Simulation summary

formula; space group; system; functional; remark; static εr; measured
Be3PbS4; P-43m, No. 215; -; DFT (PBEsol); -; 11.5; -
Bi3AuO6; P2/m, No. 10; -; DFT (r2SCAN); -; 49.2; -
CaNi2Fe(PO4)3; Imma, No. 74; -; r²SCAN+U and PBEsol+U; -; 10.5; -
Ba5OSe4; I4, No. 79; -; r²SCAN and r²SCAN+rVV10; -; 30.5; -
ZnGeF4; P-1, No. 2; -; r²SCAN and r²SCAN+rVV10; -; 11.2; -
LiUN2; I4_1/amd, No. 141; -; r²SCAN and HSE06; -; 26.6; -
BaSm2PtO5; P4/mbm, No. 127; -; DFT (r2SCAN); -; 23.3; -
SrSnO3; R-3c; -; DFT (r2SCAN); has imaginary modes; 20.6; SrSnO3 (Pnma): static permittivity 12 (ceramic)
BaZnO2; Cmcm, No. 63; -; DFT (r2SCAN); -; 17.1; -
Cu3Mo2O9; P-1; -; r²SCAN and PBEsol+U; -; 8.1; -
RbKAlF5; Pmmm; -; DFT (r2SCAN); -; 5.1; -
CsLi2ScBr6; R-3, No. 148; -; DFT (PBEsol); -; 7.5; -
Sr2PtHfO6; C2/m; -; DFT (r2SCAN); -; 18.2; -
Na3In(PO4)2; C2/m, No. 12; -; DFT (r2SCAN); -; 12.3; -
monoclinic double perovskite Sr2InNbO6; -; -; r²SCAN0; -; 23.6; Sr2InNbO6 (phase not stated): static permittivity 26 (ceramic, microwave frequency)
SiAsSe3; R-3; -; r²SCAN and r²SCAN+rVV10; -; 13.9; -
V2O3F; Cmcm, No. 63; -; r²SCAN+U and HSE06; -; 12.1; -
Sr2GeSe4; P21; -; r²SCAN and r²SCAN+rVV10; -; 11.3; -
orthorhombic Bi2SiO5; Cmc2_1, No. 36; -; r²SCAN+rVV10; -; 35.2; static permittivity 30 (orthorhombic)
BaO; P63/mmc; -; DFT (PBEsol); -; 27.4; BaO (cubic): static permittivity 34 (at 1 MHz)
CaIn2TiO6; R3; at 9 GPa; DFT (PBEsol); -; 15.8; -
Ba4SbTe2I; I4/mmm; -; DFT (r2SCAN); doubtful; 12.6; -
57R-SiC; R3m, No. 160; -; DFT (r2SCAN); -; 9.9; SiC (4H, P63mc): static permittivity 9.7 (300 K)
ilmenite-type ZnGeO3; R-3, No. 148; -; DFT (r2SCAN); -; 14.1; -